Calculated properties

Q: What does DFT-r2SCAN give for Pr2MgIrO6 (P21/c)?
A: The mean field temperature without 4f moments is 24 K, the Curie Weiss temperature without 4f moments is 24 K, the magnon bandwidth is 25 meV, the spin wave stiffness is 16 meV Å² and the exchange stiffness is 0.05 pJ/m.